DFT results

- NaBaGeTaO6 in F-43m, no. 216: HSE unit cell volume 474.4 Å³, number of formula units Z 4, volume per atom 11.86 Å³
- ScSeS in P-1: HSE unit cell volume (6 atoms) 128.5 Å³
- ScCu4Al6Si2H in Imm2, no. 44: r²SCAN unit cell volume 381.1 Å³, number of formula units Z 2
- Sr5Ca3Ni4 in P1, no. 1: r²SCAN unit cell volume 406.6 Å³, number of formula units Z 1, volume per atom 33.88 Å³
- Ti4Sn15IrO39F in P1, no. 1: r²SCANh unit cell volume (Z = 1) 697.8 Å³, volume per atom 11.63 Å³
- Pd4S3O in I-42m: r²SCAN unit cell volume (16 atoms) 272.2 Å³
- Sr2Fe2OS2F2 in I4/mmm, no. 139: GGA-PBEsol unit cell volume 275.5 Å³, number of atoms in the cell 18
- nickel monoboride (NiB) in Cmcm, no. 63: DFT-LDA unit cell volume (Z = 4) 61.29 Å³
- Zr4CN3 in P-3m1: GGA-PBEsol unit cell volume (Z = 1) 96.25 Å³
- zinc-blende InP in F-43m: r²SCAN+rVV10 unit cell volume (8 atoms) 203.9 Å³, volume per atom 25.49 Å³
- MgPt2Al2 in I4/mmm, no. 139: GGA-PBEsol unit cell volume 152.6 Å³, number of atoms in the cell 10
- SnGeSe4 in C2/m: PET-OMat-S+D3(BJ) (machine-learned potential) unit cell volume 286.3 Å³, number of formula units Z 2
- Mo3ReS8 in P-6m2, no. 187: r²SCAN+D3(BJ) unit cell volume 213.9 Å³, number of atoms in the cell 12, volume per atom 17.83 Å³
- GaAlP2 in R3m, no. 160: GGA-PBEsol unit cell volume (hexagonal axes) 243.6 Å³, number of formula units Z 3, volume per atom 20.30 Å³
- ZrCu4P3 in R-3m, no. 166: r²SCAN unit cell volume (hexagonal axes) 352.6 Å³, number of formula units Z 3
- octalithium silicate (Li8SiO6) in P63cm, no. 185: r²SCAN unit cell volume (30 atoms) 265.8 Å³
- Sr(OH)F in P63mc: r²SCAN+rVV10 unit cell volume (Z = 2) 103.5 Å³
- modderite (cobalt monoarsenide): r²SCAN unit cell volume (8 atoms) 105.6 Å³, volume per atom 13.20 Å³
- Ti3Ir2NiGa2Si in Amm2: r²SCAN+rVV10 unit cell volume (18 atoms) 255.0 Å³, volume per atom 14.16 Å³
- antiperovskite Sr3SnO in Pm-3m: GGA-PBEsol unit cell volume 132.6 Å³, number of atoms in the cell 5
- H2SeO4 in P-4, no. 81: r²SCAN+rVV10 unit cell volume 81.76 Å³, number of atoms in the cell 7, volume per atom 11.68 Å³
- MgScNi in P4/mmm, no. 123: GGA-PBEsol unit cell volume (Z = 2) 103.7 Å³
- SnZnS2 in R-3m, no. 166: N12 unit cell volume (hexagonal axes) 235.7 Å³, number of atoms in the cell 12, volume per atom 19.64 Å³
- Y2Ni3B6 in Cmmm, no. 65: GGA-PBEsol unit cell volume 225.9 Å³, number of formula units Z 2, volume per atom 10.27 Å³